Simulation summary

PBE0 run on magnesite (MgCO3) [R-3c] finished: computed minimum direct band gap = 8.55 eV